{"compound": "NaAgSn₂I₆", "space_group": "R3", "method": "r2SCAN+rVV10", "Ag 4d PDOS per atom integrated over occupied states": 9.9, "centre of gravity of the occupied Ag 4d states with respect to the top of the valence band [eV]": -3.39, "Sn 5s PDOS per atom integrated over occupied states": 2.0, "centre of gravity of the occupied Sn 5s states with respect to the top of the valence band [eV]": -6.01, "Sn 5p PDOS per atom integrated over occupied states": 1.7, "I 5p PDOS per atom integrated over occupied states": 5.4}
{"compound": "MnCo₅Pt₄", "space_group": "C2", "method": "r2SCAN", "shear modulus G [GPa]": 80, "Young's modulus E [GPa]": 212}
{"compound": "CuSe₂/H-terminated diamond(001) stack", "method": "r2SCAN", "interfacial energy [J m-2]": 0.34}
{"compound": "Sc₃NiC₄", "space_group": "Immm", "system": "neutral Sc vacancy, under Sc-rich growth conditions, 2a site at x = 0, y = 0, z = 0", "method": "r2SCAN", "defect formation enthalpy ΔHf [eV]": 4.06}